Calculated properties

formula	space group	system	functional	result	experiment
CaCuO2	P4/mmm	-	SevenNet-l3i5 (machine-learned potential)	lowest optical phonon at the zone centre (negative if imaginary) 113.3 cm⁻¹	-
α-CaF2	-	under biaxial strain of +1% in the (111) plane	DFT-PBEsol	lowest optical phonon at the zone centre (negative if imaginary) 240.2 cm⁻¹; mean lattice thermal conductivity at 300 K 8.264 W/(m K); lattice thermal conductivity across the c axis at 300 K 7.989 W/(m K); lattice thermal conductivity along the c axis at 300 K 8.816 W/(m K); mean lattice thermal conductivity at 300 K with a single isotope of each element 8.300 W/(m K)	unstrained CaF2 (Fm-3m): thermal conductivity 9.71 W/(m K) (298 K); unstrained CaF2 (cubic, Fm-3m): thermal conductivity 9.71 W/(m K) (single crystal, 309 K)
CoPtCuAl3	P4mm, No. 99	-	PET-OMat-S (machine-learned potential)	lowest optical phonon at the zone centre (negative if imaginary) 79.83 cm⁻¹	-
NiCuSn	I4mm, No. 107	-	MACE-MPA-0 (machine-learned potential)	lowest optical phonon at the zone centre (negative if imaginary) 131.4 cm⁻¹	-
ZrPtGe	F-43m, No. 216	-	DFT-PBE	lowest optical phonon at the zone centre (negative if imaginary) 171.1 cm⁻¹	-
NbCu2Al	Fm-3m	-	PET-OMAD-S (machine-learned potential)	lowest optical phonon at the zone centre (negative if imaginary) 140.8 cm⁻¹	-
TaRhW2	P4/mmm	-	PET-OMat-S (machine-learned potential)	lowest optical phonon at the zone centre (negative if imaginary) 93.51 cm⁻¹	-
half-Heusler MgCuBi	-	-	DFT (LDA)	lowest optical phonon at the zone centre (negative if imaginary) 148.4 cm⁻¹	-
TiN	-	under biaxial strain of -1.5% in the (001) plane	DFT-PBE	lowest optical phonon at the zone centre (negative if imaginary) 491.5 cm⁻¹	-
zinc-blende AlP	F-43m, No. 216	sheared by +0.75% between the [001] and [110] axes	DFT-PBEsol	lowest optical phonon at the zone centre (negative if imaginary) 434.2 cm⁻¹; mean lattice thermal conductivity at 300 K 86.22 W/(m K); mean lattice thermal conductivity at 300 K with a single isotope of each element 86.22 W/(m K)	unstrained AlP (zincblende, F-43m): thermal conductivity 90 W/(m K) (298 K)
MgGeN2	R-3m, No. 166	-	PW91	lowest optical phonon at the zone centre (negative if imaginary) 202.2 cm⁻¹; mean electronic relative permittivity 6.345; long-wavelength refractive index (mean over directions) 2.519; birefringence (extraordinary less ordinary index) -0.222	-
fluorite-type CoSi2	Fm-3m	at 10 GPa	MACE-MPA-0 (machine-learned potential)	lowest optical phonon at the zone centre (negative if imaginary) 341.4 cm⁻¹	-
cubic BaF2	Fm-3m	-3% biaxial strain in the (111) plane	DFT-PBEsol	lowest optical phonon at the zone centre (negative if imaginary) 182.6 cm⁻¹; mean lattice thermal conductivity at 300 K 8.593 W/(m K); lattice thermal conductivity across the c axis at 300 K 8.973 W/(m K); lattice thermal conductivity along the c axis at 300 K 7.832 W/(m K); mean lattice thermal conductivity at 300 K with a single isotope of each element 8.622 W/(m K)	unstrained BaF2 (Fm-3m): thermal conductivity 0.109 W/(cm K) (single crystal, 305 K), thermal conductivity 11.7 W/(m K); unstrained BaF2 (fluorite, Fm-3m): thermal conductivity 12 W/(m K) (300 K)
Ba2CuO2Cl	R-3m, No. 166	-	PET-MAD-S 1.6 (machine-learned potential)	lowest optical phonon at the zone centre (negative if imaginary) 45.10 cm⁻¹; mean lattice thermal conductivity at 300 K 3.449 W/(m K); lattice thermal conductivity across the c axis at 300 K 3.888 W/(m K); lattice thermal conductivity along the c axis at 300 K 2.571 W/(m K); mean lattice thermal conductivity at 300 K with a single isotope of each element 3.475 W/(m K)	-
rutile ZnF2	-	-	PET-OMAD-S (machine-learned potential)	lowest optical phonon at the zone centre (negative if imaginary) -40.53 cm⁻¹	-
AlAs	-	ε = +1.6% along [001], all other strain components zero	DFT-PBEsol	lowest optical phonon at the zone centre (negative if imaginary) 346.4 cm⁻¹	-